Calculated properties

When MnMo2Se4S2 [Cc] is calculated with r2SCAN, the average spin moment per Mn atom including induced moments is 2.58 μB.